Calculated properties

PBE+D3(BJ) run on BiSbSe₂Te (space group R3m, #160) finished: cell volume V (hexagonal axes, Z = 3) = 433.2 Å³
HSE06 hybrid DFT run on D019 Al₃Y finished: cell volume V = 156.7 Å³, number of formula units Z = 2
HSE06 hybrid DFT run on CdCu₂SiSe₄ (space group I4̄2m, #121) finished: cell volume V (16 atoms) = 363.6 Å³
r2SCAN meta-GGA run on magnesium gallium tin nitride (MgGa₂SnN₄) (space group I4̄2m, #121) finished: cell volume V = 201.1 Å³, number of formula units Z = 2
r2SCAN meta-GGA run on hexacelsian (Al₂BaSi₂O₈) (space group P3̄, #147) finished: cell volume V (Z = 1) = 190.2 Å³
DFT (PBEsol) run on MoSbAs (space group C2/m) finished: cell volume V (Z = 4) = 228.8 Å³
r2SCAN+rVV10 run on Tl2TeCl6 (space group Fm-3m) finished: cell volume V = 1001 Å³, number of formula units Z = 4
optB88-vdW run on Ru-Ag compound RuAg₄ (space group R3̄m, #166) finished: cell volume V (hexagonal axes, 15 atoms) = 250.2 Å³